With r²SCAN, we obtain for sodium chromium uranium selenide (Na₃Cr₃USe₈) in R3̄m a hole eff. mass (ab plane) of 2.5 m_e. With r²SCAN+rVV10, we obtain for potassium zirconium sulfide (K₃ZrS₃) in C2/m a hole effective mass along [100] of 0.90 m_e and a m_h* (⊥ ab plane) of 1.4 m_e. With r²SCAN, we obtain for lanthanum yttriate in P2₁/m a hole effective mass at 5 degrees from the crystallographic a direction of 1.5 m_e, a hole effective mass along the b axis of 4.0 m_e and a hole effective mass at 5° from the normal to the ab plane of 5.0 m_e. With r²SCAN+rVV10, we obtain for potassium sodium lutetium phosphide (K₂NaLuP₂) in Ibam a hole effective mass along c of 0.65 m_e, a hole effective mass along [100] of 1.1 m_e and a hole effective mass along the b axis of 34 m_e. Calculations on K₂CmF₆ in Immm with r²SCAN yield a hole effective mass along [100] of 7.0 m_e, a hole effective mass along c of 7.8 m_e and a hole effective mass along the b axis of 18 m_e. Calculations on C₁₂H₈Cl₂N₂ in P2₁/c with r²SCAN+rVV10 yield a hole effective mass along the b axis of 7.8 m_e and a hole effective mass at 10° from the normal to the ab plane of 34 m_e. Calculations on CsLuGeS₃ in P2₁/m with r²SCAN+rVV10 yield a hole effective mass along the b axis of 0.43 m_e and an effective hole mass m_h parallel to [101] of 1.3 m_e. With r²SCAN+U+rVV10, we obtain for thallium molybdenum chloride (Tl₂MoCl₆) in I4/mmm a hole eff. mass (ab plane) of 1.5 m_e and a hole effective mass along c of 7.1 m_e. With r²SCAN, we obtain for niobium iron ruthenium arsenide (Nb₂FeRuAs₂) in Pm an effective hole mass along a direction tilted 19° from the normal to the b–c plane of 0.80 m_e, a hole effective mass along the b axis of 0.89 m_e and a hole mass 19° off the c-axis of 1.0 m_e. Calculations on tantalum(IV) oxide in P2₁/c with r²SCAN yield a m*_h (5° off [101]) of 0.96 m_e, a m*_h (5° off [101̄]) of 2.8 m_e and a hole effective mass along the b axis of 3.5 m_e. Calculations on yttrium gallium oxide (Y₄Ga₂O₉) in Pbcn with r²SCAN yield a hole effective mass along [100] of 1.1 m_e, a hole effective mass along the b axis of 7.6 m_e and a hole effective mass along c of 48 m_e. Calculations on sodium erbium bismuth sulfide (Na₄Er₃BiS₈) in R3̄m with r²SCAN yield a hole eff. mass (ab plane) of 0.96 m_e and a hole effective mass along c of 4.8 m_e. Calculations on SnP₂S₆ in R3 with r²SCAN+rVV10 yield a hole eff. mass (ab plane) of 0.79 m_e. Calculations on NaOsH₂Br₈ in C2/m with r²SCAN+rVV10 yield a hole effective mass along the b axis of 0.86 m_e, a hole effective mass along [100] of 1.1 m_e and a m_h* (⊥ ab plane) of 46 m_e. With r²SCAN+rVV10, we obtain for Cs₈As₂Te in Immm a hole effective mass along [100] of 1.3 m_e, a hole effective mass along the b axis of 2.0 m_e and a hole effective mass along c of 7.3 m_e. Calculations on Cs5AuO2(CO3) in Pmm2 with r²SCAN+rVV10 yield a hole effective mass along [100] of 0.79 m_e, a hole effective mass along the b axis of 16 m_e and a hole effective mass along c of 26 m_e. With r²SCAN+rVV10, we obtain for cesium rubidium tantalum telluride (Cs₂RbTaTe₄) in I4̄2m a hole eff. mass (ab plane) of 1.1 m_e and a hole effective mass along c of 1.3 m_e. Calculations on C₁₉H₁₆BrNO in P2₁ with r²SCAN+rVV10 yield a hole mass 14° off the c-axis of 6.4 m_e, an effective hole mass along a direction tilted 14° from the normal to the b–c plane of 12 m_e and a hole effective mass along the b axis of 40 m_e. With r²SCAN+rVV10, we obtain for Rb2CeSnS4 in P2/m a hole effective mass at 4 degrees from the crystallographic a direction of 0.53 m_e, a hole effective mass along the b axis of 2.4 m_e and a hole effective mass at 4° from the normal to the ab plane of 6.8 m_e. Calculations on strontium calcium cadmium fluoride (SrCa₂CdF₈) in Pmmm with r²SCAN yield a hole effective mass along the b axis of 3.9 m_e, a hole effective mass along [100] of 5.3 m_e and a hole effective mass along c of 19 m_e. With r²SCAN, we obtain for cesium thallium niobium fluoride (CsTl₂NbF₈) in P2/m a hole effective mass along the b axis of 1.2 m_e, an effective hole mass along a direction tilted 3° from the normal to the b–c plane of 6.6 m_e and a hole mass 3° off the c-axis of 27 m_e. Calculations on Mn₃Cr₂Sb(PO₄)₆ in P1 with r²SCAN+U yield a hole effective mass at 4 degrees from the crystallographic a direction of 5.0 m_e and a m*_h (4° off [011̄]) of 14 m_e. With r²SCAN+U, we obtain for BaCaMoF7 in P21/c a hole effective mass at 5° from the normal to the ab plane of 43 m_e. Calculations on magnesium iron aluminum oxide (MgFeAlO₄) in P4₁22 with r²SCAN+U yield a hole eff. mass (ab plane) of 1.8 m_e and a hole effective mass along c of 7.3 m_e.